Calculated properties

As8Au3La10O10 [I4/m, #87]
functional: r2SCAN
NN La–O separation: 2.36 angstrom
minimum As–As interatomic distance: 2.55 angstrom
NN Au–As separation: 2.59 angstrom

F5NiZn [P21/c, #14]
functional: r²SCAN+U
NN Ni–F separation: 1.77 angstrom
NN Zn–F separation: 1.95 angstrom

ordered Ge0.5Si0.5 [P-3m1, #164]
functional: r2SCAN
minimum Si–Si interatomic distance: 2.38 angstrom
NN Ge–Si separation: 2.41 angstrom

FeIr9Sc2 [P4/mmm, #123]
functional: r2SCAN
NN Fe–Ir separation: 2.67 angstrom
minimum Ir–Ir interatomic distance: 2.67 angstrom
NN Sc–Ir separation: 2.74 angstrom